Simulation summary

[DFT-r2SCAN] CaRh2Zn3 in P6/mmm: absorption cross section per particle volume (C_abs/V) for a small sphere immersed in water, 400 to 700 nm = 17 μm²/μm³, absorption cross section per particle volume (C_abs/V) for a small sphere immersed in water, 700 to 1350 nm = 5.5 μm²/μm³
[r²SCAN+rVV10] Pm-3m NiAl(110) on Fm-3m PbSe(110): shortest interatomic distance across the interface = 2.43 Å
[DFT-r2SCAN] monoclinic LaNi2B2 (lanthanum nickel boride) in C2/c: reflectance (λ = 450 nm) = 48 %, reflectance (λ = 550 nm) = 51 %, reflectance (λ = 633 nm) = 49 %, reflectance (λ = 650 nm) = 49 %
[r²SCAN, against HSE06's band edges] orthorhombic scandium(III) sulfide (Sc2S3) in Fddd, Cd(Sc) defect: acceptor ionisation energy (EA − EV) = 0.28 eV, deepest defect energy level (above the VBM or below the CBM, whichever is closer) = 0.28 eV, defect emission peak energy = 1.38 eV, classical carrier capture barrier ΔEb = 1.41 eV